Computed values

gallium(III) phosphide by GLLB-SC -> harmonic average of the effective mass of holes over crystal directions 0.242 m_e; vs lab value: hole mass = 0.5 m_e (zincblende, 300 K)
strontium thorate [R3c, No. 161] by r²SCAN -> mean atomic volume 17.4 Å³/atom
SrOs2O6 [Amm2, No. 38] by r²SCAN -> net magnetization 0.00 μ_B/atom
CuZnSTe [R3m, No. 160] by PET-OMat-S (machine-learned potential) -> minimum optical phonon frequency ω_min at the Γ point (imaginary modes negative) 50.59 cm-1
pyrite-type silicon diphosphide [Pa-3, No. 205] by r²SCAN -> density 3.19 g/cm³, decomposition energy (negative if stable) 18 meV/atom, E_coh 3.96 eV/atom, N(EF) 0.12 per eV per atom
CaLuBe2B2 [P-6m2, No. 187] by r²SCAN -> minimum ħω_p over polarizations 1.68 eV, solar absorption efficiency of a flat surface 36 %, plasmonic quality factor −ε1/ε2 at 633 nm 0.68, reflectance at 633 nm 65 %
FeRhO3 [P6_3/mmc, No. 194] by HSE -> bandgap calculated with the HSE06 hybrid functional 2.31 eV
TlAsO3 [R-3] by r2SCAN+rVV10 -> computed band gap 2.56 eV
LiLuTl2 [Fm-3m, No. 225] by r²SCAN -> computed band gap 0.00 eV
NaZn4Sb3 [P6_3/mmc, No. 194] by r²SCAN -> density 5.44 g/cm³, decomposition energy (negative if stable) 7 meV/atom, E_coh 2.01 eV/atom, N(EF) 0.041 per eV per atom
BaIrSi [P2_13, No. 198] by isotropic Eliashberg theory in PBEsol -> Tc (isotropic Migdal–Eliashberg) 6.6 K
VNb2CN2 [P-6m2, No. 187] by GGA-PBEsol -> resistivity ρ at 300 K 16.4 μΩ·cm
PtSiS [R3, No. 146] by r²SCAN -> mean atomic volume 16.3 Å³/atom
picotpaulite (TlFe2S3) by GGA-PBE -> computed Eg (direct) 0.65 eV
WReCo2Si2 [Imm2, No. 44] by r²SCAN -> net magnetization 0.00 μ_B/atom
CsFeO2 [I-42d, No. 122] by r²SCAN -> O p-orbital contribution to the top of the valence band 59 %
rubidium hexafluorotantalate(V) [P4_2/mcm, No. 132] by r²SCAN -> density 4.28 g/cm³, E_coh 5.26 eV/atom
In2ScN3 [P-3m1, No. 164] by GGA-PBE -> harmonic average of the effective mass of holes over crystal directions 0.420 m_e, GH 100.1 GPa, modulus of elasticity (Hill average) 251.8 GPa, elastic stiffness c11 338.1 GPa, elastic stiffness c12 102.2 GPa
Lu3BC [Pm-3m, No. 221] by r²SCAN -> modulus of elasticity in shear 85 GPa, Young's modulus of elasticity 198 GPa
Ir3PtSi4 [Pm, No. 6] by r²SCAN -> net magnetization 0.00 μ_B/atom
stannous tungstate [Pnna, No. 52] by r2SCAN+rVV10 -> density 7.49 g/cm³, decomposition energy (negative if stable) 4 meV/atom, E_coh 5.94 eV/atom
BaSr2Au2Sb2 [Immm] by GGA-PBE -> formation energy per atom -0.92 eV/atom
LiSrP [P4/nmm, No. 129] by an independent-particle absorption spectrum (r2SCAN+rVV10, shifted to HSE06's gap) -> photovoltaic efficiency limit for an absorber thickness of 100 nm 20.7 %, double refraction for 589 nm light 0.094, index of refraction at 589 nm 2.92, computed absorption onset relative to the band gap 0.00 eV
CoMo2 [Fmmm, No. 69] by MACE-MPA-0 (machine-learned potential) -> minimum optical phonon frequency ω_min at the Γ point (imaginary modes negative) 96.89 cm-1
2H-tin(IV) sulfide, 2D slab, 3 layers by MACE-MPA-0+D3(BJ) (machine-learned potential) -> cleavage energy Ecl 0.35 J/m²
perovskite gadolinium indate by r²SCAN -> density 8.05 g/cm³, decomposition energy (negative if stable) 26 meV/atom, E_coh 5.75 eV/atom
ZnCo(PO4)(OH) [P-1, No. 2] by r2SCAN+U -> maximum on-site magnetic moment 2.64 μB, volume magnetization μ0M 0.00 T, energy advantage of parallel spin alignment over the best alternative arrangement -1 meV per magnetic atom
Mn4FePt [Cmmm, No. 65] by r²SCAN -> mean atomic volume 13.8 Å³/atom
ordered In0.5Ga0.5S, 2D slab, two layers, turned 180°, S over Ga by PBE+D3(BJ) -> bilayer binding energy 0.281 J/m²
thorium dicarbide [P3_121, No. 152] by r2SCAN+rVV10 -> formation energy per atom -0.39 eV/atom; vs lab value: ThC2 (monoclinic, C2/c): formation enthalpy = -117.2 kJ/mol (298 K)
ZrSe2 [P-3m1] by perturbation theory (r2SCAN) -> electronic contribution to the dielectric constant as entered in AMSET 10.6
CaAu5 [F-43m, No. 216] by r²SCAN -> DOS within ~0.2 eV of EF 0.308 states/eV per atom